DFT results

Crystal; Space group; Case; Method; Remark; Result
tetragonal magnesium indium tin telluride MgIn₂SnTe₄; I-42m; -; r2SCAN+rVV10; -; magnetic moment 0.00 μB/atom
L21 MnNi₂Sn; -; -; r²SCAN; -; "shear modulus 47 GPa; Young's modulus 128 GPa"
hexagonal C₂SiZr; P6₃mc; -2.25% biaxial strain in (0001), no Poisson relaxation; HSE; -; "mean distance to the nearest neighbour 1.947 Å; shortest distance from C to its first shell of neighbours 1.878 Å; longest distance from C to its first shell of neighbours 2.086 Å"
NiMnIn2O6; P21/c; -; HSE; -; calculated band gap 2.93 eV
La2Ir3CuSi4; P-4m2; -; r²SCAN; -; calculated band gap 0.00 eV
Sr2ZnBiSb; P21/m; -; r2SCAN+rVV10; -; "mean Bader charge (Sr) 1.40 e; mean Bader charge (Zn) 0.05 e; mean Bader charge (Bi) -1.22 e; mean Bader charge (Sb) -1.64 e"
YCu2Au4Al; R-3m; -; r²SCAN; -; "width of hyperbolic range 0.00 eV; mean interband ε2 from 800 to 2500 nm 48"
hexagonal copper gallium oxide Cu₃GaO₃; P6₃/mmc; -; r²SCAN; -; volume 11.3 Å³/atom
tetragonal CaPd₄Cu₂ intermetallic; I4/mmm; -; r²SCAN; -; "shear modulus 31.7 GPa; Young's modulus 87.8 GPa; Poisson ratio 0.39; density 8.89 g/cm³; hydrostatic bulk modulus 128 GPa; universal anisotropy index 1.3"
rhombohedral BiI3; R-3; I vacancy; r2SCAN+rVV10 with HSE06 band edges; further charges may be stable; emission width at 300 K (hole capture at charge -1) 0.41 eV
triclinic magnesium vanadium oxide Mg₂V₂O₇; P-1; vanadium vacancy (Vac(V)), 2i site at (0.46, 0.15, 0.36); r2SCAN with HSE06 band edges; -; "unpaired electrons (charge +1) 0.00; unpaired electrons (charge 0) 1; unpaired electrons (charge -1) 2; unpaired electrons (charge -2) 1; unpaired electrons (charge -5) 0.00"
tetragonal BaSr₂CaPd intermetallic; P4/mmm; -; r²SCAN; -; "plasma frequency 2.78 eV; rms Fermi velocity 4.51 ×10⁵ m/s; resistivity times mean free path 30.2 ×10⁻¹⁶ Ω m²; lowest plasma frequency 2.68 eV; highest plasma frequency 2.98 eV; resistivity times mean free path along best axis 27.1 ×10⁻¹⁶ Ω m²"
Pt3Sb2; P-3m1; -; r²SCAN; -; "colour CIELAB (L*) 80; colour CIELAB (a*) 3; colour CIELAB (b*) 4; colour CIELAB (C*) 5"
orthorhombic Sc₃CoAu intermetallic; Fmmm; -; r²SCAN; -; calculated band gap with spin-orbit coupling 0.00 eV
Sc2FeZnC; P4/mmm; (110) surface, ending in 2 Sc over FeZnC; r²SCAN; -; work function 3.35 eV
hexagonal Ni₇Sn intermetallic; P-6m2; -; r²SCAN; -; calculated band gap with spin-orbit coupling 0.00 eV